Calculations on K2Ca2(SO4)3 (P213) with r²SCAN yield a m*<sub>DOS</sub> (electrons) of 0.58 m_e, a N<sub>C</sub> (300 K) of 1.1e+19 per cm³, an energy separation to the next conduction band of 1.02 eV, an effective mass of a hole (m*<sub>h</sub>) of 42 m_e, a density-of-states mass m<sub>d</sub>* for holes of 19 m_e and a hole effective density of states (Nv) at 300 K of 2.1e+21 per cm³.
Calculations on ClH<sub>2</sub>K<sub>2</sub>Na (P4/mmm) with r²SCAN yield an energy above the convex hull of 62 meV/atom, a cohesive energy (E<sub>coh</sub>) of 2.33 eV/atom and a calculated density of 1.81 g cm⁻³.
Calculations on the (0001) face of AgMg<sub>4</sub>Pt<sub>2</sub> (R-3m) (14.2 Å film) with r²SCAN yield a mean nearest-neighbor separation of 2.683 Å, a geometric slab thickness excluding atomic radii of 12.54 Å and a shortest interatomic contact of 2.661 Å.
Calculations on the (11-1) face of K<sub>2</sub>N<sub>2</sub>O<sub>5</sub> (P-1) with r²SCAN (remark: about 0.7 eV less on a face of like energy) yield a VBM depth below vacuum (semi-local functional) of 5.57 eV and a surface χ (semilocal DFT) of 2.58 eV.
Calculations on Cs<sub>2</sub>LiNp<sub>3</sub>S<sub>8</sub> (P1) with r2SCAN+rVV10 yield a Np–S nearest-neighbor distance of 2.57 Å, a Li–S nearest-neighbor distance of 2.67 Å and a Cs–S nearest-neighbor distance of 3.45 Å.
Calculations on AlGeTi (Cmcm) with r²SCAN yield a Ti 3d partial density of states at the Fermi level per eV per Ti atom of 0.81, an Al 3p partial density of states at the Fermi level per eV per Al atom of 0.18, a Ge 4s partial density of states at the Fermi level per eV per Ge atom of 0.035 and a Ge 4p partial density of states at the Fermi level per eV per Ge atom of 0.071.
With GGA-PBEsol, we obtain for PdGe2 (Cmce) an electronic DOS in a window of about ±0.4 eV centered on the Fermi energy of 0.347 states/eV per atom, a G<sub>Hill</sub> of 35.26 GPa, a VRH-averaged elastic modulus E of 96.34 GPa, a ν<sub>H</sub> of 0.366, an isotropic aggregate V<sub>P</sub> of 4.527 km s⁻¹ and an isotropic aggregate V<sub>S</sub> of 2.080 km s⁻¹.
With r²SCAN, we obtain for CPdTi<sub>2</sub> (R3m) a Ti 3d partial density of states at the Fermi level per eV per Ti atom of 1.19, a Pd 4d partial density of states at the Fermi level per eV per Pd atom of 0.28 and a C 2p partial density of states at the Fermi level per eV per C atom of 0.093.